Computed values

Mg in an interstitial position (Mg<sub>i</sub>) in hexagonal iridium monoboride (No. 187) was studied in DFT-r2SCAN (remark: for that concentration alone, with the framework broken), where its binding energy of one added Mg atom equals -1.43 eV.